Crystal; Space group; Theory; Remark; Result
IrClBr3; Cc, No. 9; rVV10; doubtful; "unit cell volume 525.7 Å³; number of atoms in the cell 20"
Hg2Mg3SSe4; R3m; PET-MAD-S 1.6 (machine-learned potential); -; "unit cell volume (hexagonal axes) 809.7 Å³; number of formula units Z 3; volume per atom 26.99 Å³"
Ti3PbC; Pm-3m, No. 221; DFT (LDA); -; "unit cell volume 73.40 Å³; number of atoms in the cell 5; volume per atom 14.68 Å³"
Y2AuZn; Pm, No. 6; DFT-HSE06; -; "unit cell volume 94.86 Å³; number of atoms in the cell 4"
K4BaF6; R-3c, No. 167; DFT-r2SCAN; -; "unit cell volume (hexagonal axes, 66 atoms) 1372 Å³; volume per atom 20.79 Å³"
Ti2VN3; P2/c; DFT-r2SCAN; -; "unit cell volume (Z = 2) 112.1 Å³; volume per atom 9.340 Å³"
diiron trioxide; Imm2, No. 44; DFT-HSE06; -; "unit cell volume 161.1 Å³; number of formula units Z 2"
CoNiGeSi; P4mm, No. 99; PET-OMat-S (machine-learned potential); -; unit cell volume (Z = 1) 49.06 Å³
MgCd6Se6Te; R3m, No. 160; PET-OMat-S+D3(BJ) (machine-learned potential); -; "unit cell volume (hexagonal axes) 1227 Å³; number of atoms in the cell 42"
Zr4TiO10; R-3m; SevenNet-l3i5 (machine-learned potential); -; "unit cell volume (hexagonal axes, 45 atoms) 494.6 Å³; volume per atom 10.99 Å³"
WSeTe; C2/m, No. 12; optB88-vdW; -; unit cell volume (Z = 4) 292.4 Å³
VPtS2Se2; P3m1, No. 156; rev-vdW-DF2; -; "unit cell volume 116.2 Å³; number of formula units Z 1; volume per atom 19.37 Å³"
copper monoiodide; Cmme, No. 67; r2SCAN+D4; -; unit cell volume (8 atoms) 216.6 Å³
TiCr2Pt9; P4/mmm, No. 123; DFT-HSE06; -; "unit cell volume 178.7 Å³; number of atoms in the cell 12"
TiNbSe4; P-3m1, No. 164; rVV10; -; "unit cell volume 135.5 Å³; number of atoms in the cell 6; volume per atom 22.58 Å³"
PdPtSi; I-4m2; DFT-r2SCAN; -; unit cell volume (Z = 2) 92.10 Å³
In3AlP3Bi; Amm2, No. 38; DFT-PBE; -; unit cell volume (Z = 2) 386.7 Å³
CuHgPS4; Pc; r2SCAN+rVV10; -; "unit cell volume 282.4 Å³; number of formula units Z 2; volume per atom 20.17 Å³"
LaZrGa; P4/nmm, No. 129; DFT-r2SCAN; -; unit cell volume (Z = 2) 158.0 Å³
L12 Pt3Pb; Pm-3m, No. 221; DFT-PBE; -; "unit cell volume 70.22 Å³; number of atoms in the cell 4"
CaLa31O32Se8S16; Pmm2, No. 25; DFT-r2SCAN; -; unit cell volume (176 atoms) 3615 Å³
In3Al2P4N; Imm2; DFT-PBEsol; -; "unit cell volume 415.4 Å³; number of atoms in the cell 20"
Mn2GaAl; P4/mmm, No. 123; optB86b-vdW; -; "unit cell volume 50.16 Å³; number of formula units Z 1; volume per atom 12.54 Å³"
AuScO2; P63/mmc, No. 194; DFT-r2SCAN; -; unit cell volume (8 atoms) 110.4 Å³
Cs2TiWCl6; P-3m1, No. 164; DFT-PBE; -; unit cell volume (Z = 1) 282.2 Å³
Cu2As; P4/nmm, No. 129; DFT-PBE; -; "unit cell volume (Z = 2) 86.81 Å³; volume per atom 14.47 Å³"
cubic indium mononitride; -; PET-OMAD-S (machine-learned potential); -; "unit cell volume 124.3 Å³; number of formula units Z 4"
AlGa2N3; P3m1, No. 156; DFT-r2SCAN; -; "unit cell volume 66.34 Å³; number of formula units Z 1"
PoSe2; R-3m, No. 166; r2SCAN+rVV10; -; unit cell volume (hexagonal axes, 18 atoms) 530.8 Å³
CO2; P42/mnm; rev-vdW-DF2; -; unit cell volume (6 atoms) 84.18 Å³
In2GaAlN4; P3m1; DFT-PBEsol; -; unit cell volume (16 atoms) 210.5 Å³
Co3AlSi5; Imm2; DFT-r2SCAN; -; "unit cell volume 231.5 Å³; number of atoms in the cell 18"